Formula, Space group, Case, Functional, Configurational energy relative to the ordered Pm structure containing 47% unlike pairs [meV atom⁻¹]
FePtCuNi2, Cm, R3m order with 40% unlike pairs, EAM (force field), -0.525